crystal, symmetry, theory, result
CsCaGaTe3, Cmcm, r²SCAN+rVV10, hull distance 38 meV/atom; cohesive energy (E_coh) 3.46 eV per atom; density ρ 4.67 g/cc; formation energy with SOC -1.195 eV per atom
Sb2Se, P1, r²SCAN+rVV10, hull distance 98 meV/atom; cohesive energy (E_coh) 2.83 eV per atom; density ρ 5.65 g/cc; formation energy with SOC -0.059 eV per atom
Sr2PuCl8, C2/m, r²SCAN+U, hull distance 32 meV/atom; density ρ 3.57 g/cc
C8H10N6O2, P21/c, r²SCAN+rVV10, hull distance 321 meV/atom; cohesive energy (E_coh) 4.67 eV per atom; density ρ 1.58 g/cc
PbBrCl (lead chlorobromide), Pnma, r²SCAN+rVV10, hull distance 0.0 meV/atom; cohesive energy (E_coh) 3.24 eV per atom; density ρ 6.58 g/cc; formation energy with SOC -1.172 eV per atom
C5H16NO5P, P-1, r²SCAN+rVV10, hull distance 108 meV/atom; cohesive energy (E_coh) 4.17 eV per atom; density ρ 1.51 g/cc
Fr5Br4F, I4, r²SCAN+rVV10, hull distance 77 meV/atom; density ρ 5.34 g/cc; formation energy with SOC -2.084 eV per atom
LaBiO2Br2, P4mm, r²SCAN+rVV10, hull distance 25 meV/atom; cohesive energy (E_coh) 4.87 eV per atom; density ρ 7.15 g/cc; formation energy with SOC -2.217 eV per atom
KCrSeS, R3m, r2SCAN meta-GGA, hull distance 7 meV/atom; cohesive energy (E_coh) 3.64 eV per atom; density ρ 3.83 g/cc
K2B2S7, C2/c, r2SCAN meta-GGA, hull distance 0.0 meV/atom; cohesive energy (E_coh) 3.93 eV per atom; density ρ 2.13 g/cc
Pb3EuI8, R-3m, r²SCAN+rVV10, hull distance 3 meV/atom; cohesive energy (E_coh) 2.95 eV per atom; density ρ 5.80 g/cc; formation energy with SOC -0.939 eV per atom
Cs4Sc3NpSe8, R-3m, r²SCAN+rVV10, hull distance 18 meV/atom; cohesive energy (E_coh) 4.48 eV per atom; density ρ 5.30 g/cc; formation energy with SOC -1.819 eV per atom
Rb2Pu3ZrO12, Cm, r2SCAN meta-GGA, hull distance 124 meV/atom; cohesive energy (E_coh) 5.54 eV per atom; density ρ 6.07 g/cc; formation energy with SOC -2.788 eV per atom
CsSe2IO8, C2/m, r2SCAN meta-GGA, hull distance 23 meV/atom; cohesive energy (E_coh) 3.25 eV per atom; density ρ 4.15 g/cc; formation energy with SOC -0.774 eV per atom
CaEuReH6, F-43m, r2SCAN meta-GGA, hull distance 2 meV/atom; cohesive energy (E_coh) 3.39 eV per atom; density ρ 6.38 g/cc; formation energy with SOC -0.513 eV per atom
CuV2F12, P-1, r²SCAN+rVV10, hull distance 0.0 meV/atom; cohesive energy (E_coh) 4.39 eV per atom; density ρ 3.64 g/cc